Simulation summary

formula  space group  method  Cv(50 K) [J/(mol K)]  Cv(100 K) [J/(mol K)]  Cv(200 K) [J/(mol K)]  Cv(298 K) [J/(mol K)]  Cv(600 K) [J/(mol K)]  Cv(1000 K) [J/(mol K)]
monoclinic FO4TeY  C2/m, #12  r²SCAN  32.2  72.8  115.5  136.5  161.7  169.4